Calculated properties

[r2SCAN meta-GGA] monoclinic Ag2Cr2O7 (C2/m): bulk modulus B0 = 53 GPa
[MEAM (force field)] TiN, ε_biax = -2% in the (111) plane: lowest zone-centre optic mode frequency (negative when imaginary) = 564.0 cm-1
[r2SCAN meta-GGA] monoclinic Pd2Au2In (C2/m): occupation n_5p per In atom = 2.2, centroid of the occupied In 5p PDOS (EF = 0) = -4.02 eV
[DFT (PBEsol)] H4SnN2F2 (C2/m) (remark: doubtful: it includes the strain energy of another functional's geometry): E_f = -1.1 eV/atom